Calculated properties

Task: estimate the r2SCAN result for tetragonal UIr2B2C (I4/mmm).
Answer: magnetic moment 2.02 μB/formula unit

Q: What does r2SCAN give for monoclinic KFe3SiO7 (Cm)?
A: The magnetic moment is 0.00 μB/formula unit.

Q: What does r2SCAN+rVV10 give for tetragonal K2TlGaTe4 (I-42m)?
A: The magnetic moment is 0.00 μB/formula unit.

Q: What does AM05 give for orthorhombic Pt10CuNi (Imm2)?
A: The magnetic moment is 0.00 μB/formula unit.

Q: What does r2SCAN give for monoclinic LuHS2 (P21/m)?
A: The magnetic moment is 0.00 μB/formula unit.

Task: estimate the r2SCAN result for orthorhombic W2CuSn (Pmm2).
Answer: magnetic moment 0.00 μB/formula unit

Task: estimate the r2SCAN result for trigonal Hf4Cr2BN (P-3m1) (remark: another spin order may be lower).
Answer: magnetic moment 4.80 μB/formula unit

Q: What does r2SCAN give for tetragonal CaCu11 (I41/amd)?
A: The magnetic moment is 0.00 μB/formula unit.